monoclinic Ag3Au2 (C2/m) by HSE12s (remark: without LO-TO splitting) => highest zone-center phonon 142 cm-1
Cu2HgSnSe3Te (Cm) by LDA => volume 25.3 Å³/atom
ScHf5Co6 (Immm) by r²SCAN => resistivity times mean free path along worst axis 19.0 ×10⁻¹⁶ Ω m², spin polarisation of current 69 %
Cs2Rb3KAt6 (Cm) by N12 => energy of mixing from CsK2At3 and CsRb2At3 in the P-3m1 structure 0.904 meV/atom
orthorhombic bismuth thiophosphate (Ibca), S interstitial (S_i), Δμ at the growth limit of lowest defect ΔHf by r2SCAN+rVV10 with HSE06 band edges => formation energy with Fermi level in mid gap 0.77 eV
NbN(110) (rock salt structure)–Pd(111) interface by r2SCAN+rVV10 => work of separation 3.63 J/m², work of adhesion (at most twice the metal's surface energy) 3.63 J/m², contact angle 22.9 degrees, spacing 2.03 Å
monoclinic TaHf2Ca3N6 (C2/m) by r²SCAN => resistivity times mean free path along worst axis 34.2 ×10⁻¹⁶ Ω m²
FeB-type hafnium monosilicide by r²SCAN => permittivity at 633 nm (ε1) 0.50, permittivity at 633 nm (ε2) 20
rhombohedral ZnMg4Se2Te3 (R3m) by HSE => volume 29.9 Å³/atom
Ba3(CN2)2 (Immm) by r²SCAN => mean Bader basin volume (Ba) 29.3 Å³, mean Bader basin volume (C) 7.5 Å³, mean Bader basin volume (N) 17.3 Å³
trigonal Ga2In2NSb3 (P3m1) by HSEsol => density of states within about 0.2 eV of the Fermi level 0.110 states/eV per atom
monoclinic CdSrTlBr5 (C2/c) by r2SCAN+rVV10 => field gradient Vzz (Cd) -3.49 ×10²¹ V/m², field gradient's asymmetry (Cd) 0.53
melt-quenched amorphous Hf12.5Al25O62.5, O interstitial (O_i) by HSE (remark: this method failed its lab check; a learned potential made the glass; the carrier often lies away from the defect) => standard deviation over sites of the transition level above valence band (+1/0) 0.31 eV
trigonal Cu2YP2 (P-3m1) by r²SCAN => shear modulus 47 GPa, Young's modulus 123 GPa
Hf2CuZn (Fm-3m) by r²SCAN => interband ε2 (3 eV) 12, interband ε2 (5 eV) 11
tetragonal ZnCdMg6O8 (P4/mmm), holes by r2SCAN with spin–orbit coupling => highest power factor over relaxation time (300 K) 6.9 ×10¹⁰ W/(m K² s), highest power factor over relaxation time (600 K) 13 ×10¹⁰ W/(m K² s), highest power factor over relaxation time (900 K) 26 ×10¹⁰ W/(m K² s)
orthorhombic perovskite yttrium scandate, holes by r2SCAN with spin–orbit coupling => Seebeck coefficient at 300 K (doping 1e+18 per cm³) 575 μV/K, Seebeck coefficient at 300 K (doping 1e+19 per cm³) 378 μV/K, Seebeck coefficient at 300 K (doping 1e+20 per cm³) 194 μV/K, Seebeck coefficient at 300 K (doping 1e+21 per cm³) 82 μV/K
CaF2 (Fm-3m), interstitial Cu by r2SCAN with HSE06 band edges => transition level below conduction band (+3/+2) 9.24 eV, transition level above valence band (+2/+1) 3.00 eV, transition level below conduction band (+2/+1) 6.45 eV, transition level above valence band (+1/0) 7.36 eV, transition level below conduction band (+1/0) 2.09 eV
Ag2CdZn3Ga2S8 (P1) by r²SCAN => isochoric specific heat at 298 K 0.394 J/(g K)
tetragonal Zn2K2RbF7 (I4/mmm) by r²SCAN => mean Bader basin volume (Rb) 21.3 Å³, mean Bader basin volume (K) 19.1 Å³, mean Bader basin volume (Zn) 8.4 Å³, mean Bader basin volume (F) 14.2 Å³
PtSSe/MoSTe bilayer by r2SCAN+rVV10 => binding energy 16.14 meV/Å², spacing 3.737 Å, interface dipole 0.115 eV
CrB-type CaSi (Cmcm), (001) surface, ending in half a plane of CaSi over CaSi by r²SCAN => work function 3.28 eV
Ir7Pt (Fm-3m), 193Ir Mössbauer spectrum by r²SCAN => mean isomer shift against Ir metal -0.10 mm/s
orthorhombic Ga4Ag5Ba2 (Fmmm) by r²SCAN => electrons per atom (filled shells, Ba 5p) 6.0, band centre from the Fermi level (filled shells, Ba 5p) -14.00 eV, electrons per atom (filled shells, Ag 4d) 9.8, band centre from the Fermi level (filled shells, Ag 4d) -5.20 eV, electrons per atom (filled shells, Ga 4s) 1.5, band centre from the Fermi level (filled shells, Ga 4s) -6.24 eV